Simulation summary

formula; space group; case; functional; remark; result; observed
lithium iodide (LiI); Fm3̄m; (110) slab, slab thickness = 10.5 Å; sX-LDA; -; surface electron affinity (EA) 2.39 eV; LiI (Fm-3m): surface electron affinity 1.4 eV
Cu₂CdSiSe₃S; Cm; (112̄) slab; DFT-r2SCAN; -; γ_surf 0.45 J m⁻²; -
La3Cu3Bi4; I-43d; at 300 K; r2SCAN+rVV10; -; "phonon frequency below which 50% of the heat is carried 42 1/cm; phonon frequency below which 90% of the heat is carried 88 1/cm"; -
Y₅PtS₄; I4/mmm; -; DFT-r2SCAN; -; bulk modulus B_0 89 GPa; -
Ba₂PdAl₄Si₃; P4̄m2; -; DFT-r2SCAN; -; "unscreened plasma energy of the conduction electrons 3.27 eV; unscreened plasma energy (minimum over polarisation directions) 1.39 eV; energy of the lowest plasmon mode 12.62 eV; solar absorptivity of the opaque material 43 %; luminous transmittance of a 10 nm thick film 26 %; energy width ΔE of the hyperbolic window 0.00 eV"; -
Ti₂Se; P6₃/mmc; -; PET-OMAD-S (machine-learned potential); without LO-TO splitting; ω_max(Γ) 328 1/cm; -
K₈At₃Br₄; C2/m; -; r2SCAN+rVV10; -; "K 3p orbital occupancy per atom 5.9; normalized first moment of the occupied K 3p projected density of states about E_F -16.08 eV; At 6p orbital occupancy per atom 5.7; normalized first moment of the occupied At 6p projected density of states about E_F -4.25 eV; Br 4p orbital occupancy per atom 5.8; normalized first moment of the occupied Br 4p projected density of states about E_F -4.85 eV"; -
Mn₂GaC MAX phase; -; -; DFT-r2SCAN; -; "unscreened plasma energy of the conduction electrons 2.62 eV; unscreened plasma energy (minimum over polarisation directions) 2.13 eV; energy of the lowest plasmon mode 13.41 eV; solar absorptivity of the opaque material 46 %; luminous transmittance of a 10 nm thick film 18 %; energy width ΔE of the hyperbolic window 0.00 eV"; -
ordered SiSe₁.₅S₀.₅; Cm; hole carriers; r2SCAN with spin–orbit coupling; -; "thermoelectric power at 300 K and a carrier density of 1e+18 cm⁻³ 623 μV K⁻¹; thermoelectric power at 300 K and a carrier density of 1e+19 cm⁻³ 425 μV K⁻¹; thermoelectric power at 300 K and a carrier density of 1e+20 cm⁻³ 234 μV K⁻¹; thermoelectric power at 300 K and a carrier density of 1e+21 cm⁻³ 74 μV K⁻¹"; -
amorphous Hf–Si–O (16.7 at.% Hf, 16.7 at.% Si and 66.7 at.% O); -; point defect Sc_Hf; DFT-HSE06; "this method failed its lab check; a learned potential made the glass"; standard deviation of the (0/-1) trap level above E_V among sites 0.21 eV; -
LaPt7Sb2P2; I4/mmm; -; DFT-r2SCAN; -; "R(450 nm) 58 %; R(550 nm) 55 %; R(633 nm) 57 %; R(650 nm) 57 %"; -
Mn2Sb3Te; Pm; -; DFT-r2SCAN; -; formation energy per atom -0.18 eV per atom; -
Ca3Ag8; Im-3m; neutral Ca vacancy, Ca-rich; DFT-r2SCAN; -; formation energy E_f 1.87 eV; -
Immm Nb3B4(001) on F-43m ZnSe(110); -; -; r2SCAN+rVV10 with HSE06 band edges; this method failed a lab check: a barrier's change between two metals on one substrate; "barrier height Φ_Bn 0.76 eV; barrier height Φ_Bp 1.58 eV"; -
C₅H₁₀N₂S₅; P1̄; -; r2SCAN with spin–orbit coupling; -; "spin splitting ΔE_VB 0.00 meV; k-linear spin-splitting coefficient of the valence band 0.00 eV Å; CB spin splitting 0.00 meV; linear spin-splitting coefficient of the conduction band 0.00 eV Å"; -
C₃₀H₃₀N₆O₄; P1̄; -; r2SCAN+rVV10; -; ΔE(VB1–VB2) 0.75 eV; -